| crystal | symmetry | theory | remark | result |
|---|---|---|---|---|
| Au3 In4 | I-43d, #220 | DFT (r2SCAN) | doubtful | density of states within about 0.4 eV of the Fermi level 0.282 states/eV per atom |
| tetragonal CuAl2(101) on an orthorhombic CuSbS2(001) substrate | - | r2SCAN+rVV10 with HSE06 band edges | this method failed a lab check: a barrier's change between two metals on one substrate | electron barrier 0.39 eV; hole barrier 1.25 eV |
| H6 Na3 Re1 | Fm-3m, #225 | PET-OMat-S (machine-learned potential) | - | energy of formation -0.04 eV/atom |
| Na3VO4 | P-43m | PET-OMat-S (machine-learned potential) | - | shear modulus (Hill average) 23.62 GPa; Young's modulus (Hill average) 60.97 GPa; elastic constant C11 75.20 GPa; elastic constant C12 35.11 GPa; elastic constant C44 26.36 GPa; Poisson's ratio (Hill average) 0.290 |